DFT results

V4Al41 (F-43m) | r²SCAN | main component Vzz of the EFG tensor at V -2.47 ×10²¹ V/m² | EFG asymmetry parameter η at the V site 0.00 | modulus of the vanadium nuclear quadrupole coupling e²Qq/h 3.10 MHz | highest zero-field quadrupole resonance frequency of the V nuclei 0.664 MHz
monoclinic C8H24N7Ta (C2/m, monoclinic) | r2SCAN+rVV10 | main component Vzz of the EFG tensor at Ta -37.1 ×10²¹ V/m² | EFG asymmetry parameter η at the Ta site 0.79 | modulus of the tantalum nuclear quadrupole coupling e²Qq/h 2847 MHz | highest zero-field quadrupole resonance frequency of the Ta nuclei 570 MHz
orthorhombic Nb3Rh4Cu (Pmma, orthorhombic) | r²SCAN | main component Vzz of the EFG tensor at Cu -1.67 ×10²¹ V/m² | EFG asymmetry parameter η at the Cu site 0.46 | modulus of the copper nuclear quadrupole coupling e²Qq/h 8.87 MHz | highest zero-field quadrupole resonance frequency of the Cu nuclei 4.59 MHz
cubic Rb2LaNpO6 (Fm-3m, cubic) | r²SCAN | main component Vzz of the EFG tensor at Rb 0.00 ×10²¹ V/m² | main component Vzz of the EFG tensor at La 0.00 ×10²¹ V/m² | main component Vzz of the EFG tensor at Np 0.00 ×10²¹ V/m² | main component Vzz of the EFG tensor at O 3.10 ×10²¹ V/m² | EFG asymmetry parameter η at the O site 0.00 | modulus of the oxygen nuclear quadrupole coupling e²Qq/h 1.92 MHz
trigonal Rb3I2Br (P-3m1, trigonal) | r2SCAN+rVV10 | main component Vzz of the EFG tensor at I 1.66 ×10²¹ V/m² | EFG asymmetry parameter η at the I site 0.00 | modulus of the iodine nuclear quadrupole coupling e²Qq/h 27.7 MHz | highest zero-field quadrupole resonance frequency of the I nuclei 8.30 MHz | main component Vzz of the EFG tensor at Br -1.73 ×10²¹ V/m² | EFG asymmetry parameter η at the Br site 0.00
orthorhombic V3CAs (Cmcm, orthorhombic) | r²SCAN | main component Vzz of the EFG tensor at C -0.72 ×10²¹ V/m² | EFG asymmetry parameter η at the C site 0.14 | main component Vzz of the EFG tensor at As 2.06 ×10²¹ V/m² | EFG asymmetry parameter η at the As site 0.28 | modulus of the arsenic nuclear quadrupole coupling e²Qq/h 15.5 MHz | highest zero-field quadrupole resonance frequency of the As nuclei 7.86 MHz
monoclinic La12Co2Ir5 (C2/m, monoclinic) | r²SCAN | main component Vzz of the EFG tensor at Co -6.61 ×10²¹ V/m² | EFG asymmetry parameter η at the Co site 0.38 | modulus of the cobalt nuclear quadrupole coupling e²Qq/h 67.2 MHz | highest zero-field quadrupole resonance frequency of the Co nuclei 14.2 MHz
rhombohedral Ni3Sn2V(PO4)6 (R3, rhombohedral) | r2SCAN+U | main component Vzz of the EFG tensor at V -9.33 ×10²¹ V/m² | EFG asymmetry parameter η at the V site 0.00 | modulus of the vanadium nuclear quadrupole coupling e²Qq/h 11.7 MHz | highest zero-field quadrupole resonance frequency of the V nuclei 2.51 MHz
monoclinic Rb2SrCl6 (C2/m, monoclinic) | r2SCAN+rVV10 | main component Vzz of the EFG tensor at Rb -1.72 ×10²¹ V/m² | EFG asymmetry parameter η at the Rb site 0.85 | modulus of the rubidium nuclear quadrupole coupling e²Qq/h 5.55 MHz | highest zero-field quadrupole resonance frequency of the Rb nuclei 3.09 MHz | main component Vzz of the EFG tensor at Sr -6.06 ×10²¹ V/m² | EFG asymmetry parameter η at the Sr site 0.80
cubic ScPd7 (Fm-3m, cubic) | r²SCAN | main component Vzz of the EFG tensor at Sc 0.00 ×10²¹ V/m²
Zn(NO3)2·2H2O (P21/c) | r2SCAN+rVV10 | main component Vzz of the EFG tensor at Zn -6.10 ×10²¹ V/m² | EFG asymmetry parameter η at the Zn site 0.10 | modulus of the zinc nuclear quadrupole coupling e²Qq/h 18.0 MHz | highest zero-field quadrupole resonance frequency of the Zn nuclei 5.39 MHz | main component Vzz of the EFG tensor at N 0.94 ×10²¹ V/m² | EFG asymmetry parameter η at the N site 0.53
orthorhombic Hg3S2I2 (Imma, orthorhombic) | r2SCAN+rVV10 | main component Vzz of the EFG tensor at S -7.20 ×10²¹ V/m² | EFG asymmetry parameter η at the S site 0.14 | modulus of the sulfur nuclear quadrupole coupling e²Qq/h 12.1 MHz | highest zero-field quadrupole resonance frequency of the S nuclei 6.06 MHz